According to r²SCAN, GaLuO [No. 14] has a unit cell volume (Z = 24) of 1151 Å³.

At the r²SCAN level, CuIn2O4W [No. 1] shows a volume of the unit cell (Z = 9) of 969.8 Å³ and a volume per atom of 13.47 Å³.

At the MACE-MPA-0 (machine-learned potential) level, AgAuCuPSe4 [No. 82] shows a conventional cell volume (Z = 2) of 381.0 Å³ and a volume per atom of 23.81 Å³.

According to HISS, CaWO4 [I41/a] has a conventional cell volume of 310.3 Å³ and a number of formula units Z of 4.

At the r2SCAN+D3 level, strontianite (strontium carbonate) shows a volume of the conventional unit cell of 254.8 Å³ and a number of atoms in the cell of 20.

According to PET-MAD-S 1.6+D3(BJ) (machine-learned potential), FeSi-type osmium monosilicide [No. 198] has a cell volume (8 atoms) of 105.6 Å³.

At the rigid-ion Morse (force field) level, TiSiO4 (titanium orthosilicate) [No. 31] shows a volume of the conventional unit cell of 112.5 Å³ and a number of formula units Z of 2.

At the LDA level, CaSeS [Cmcm] shows a unit-cell volume of 272.7 Å³ and a number of formula units Z of 4.